DFT results

r²SCAN gives ordered ZnGe0.5Si0.5N2 in No. 82 a conduction-band effective mass of 0.26 m0.